formula, symmetry, functional, remark, magnetic moment per formula unit [μB]
hexagonal RbYTe2, P63/mmc, r2SCAN meta-GGA, -, 0.00
monoclinic PdWO4, C2/c, r2SCAN meta-GGA, -, 0.00
rhombohedral CdSb2Te4, R-3m, r²SCAN+rVV10, -, 0.00
tetragonal Mn3FeAl4, P4/mmm, MS-B86bl, doubtful: it relaxed to a cell whose proportions differ from the given one's by over 8%, 8.71
orthorhombic CoFe, Cmmm, GGA-PBEsol, -, 4.37
monoclinic Zn3Re4Si5O6N10, Pm, GGA-PBEsol, -, 0.00
trigonal Sr2H3I, P-3m1, r2SCAN meta-GGA, -, 0.00
tetragonal Ti2Ta9S2, I4/mmm, r2SCAN meta-GGA, -, 0.00
orthorhombic Sb2SeS2, Pnma, HSE06+D3, -, 0.00
triclinic Sc4Ti3O12, P-1, HSE06 hybrid DFT, -, 0.00
monoclinic MgCoTe4, P21/c, GGA-PBEsol, another spin order may be lower, 0.73
In12Ga11Si2P23, P3m1, HSE06 hybrid DFT, -, 0.00